Task: estimate the r²SCAN+rVV10 result for BiSb2Te4 (R-3m).
Answer: unit cell volume (hexagonal axes, 21 atoms) 689.9 Å³ and volume per atom 32.85 Å³